- Mg1 Pd3 Sb4 Sr2 (P-4m2, No. 115): r2SCAN meta-GGA (remark: metallic, and in good metals electrons carry most of the heat) K/G 3.29, longitudinal speed of sound 3.82 km s⁻¹, transverse sound velocity 1.78 km s⁻¹, vm 2.00 km s⁻¹, characteristic Debye temperature Θ 206 K, amorphous limit of the lattice thermal conductivity 0.49 W/mK